Calculated properties

HfIn3N4 (space group Pm-3m, no. 221) / LDA / volume of the conventional unit cell 99.67 Å³ / number of atoms in the cell 8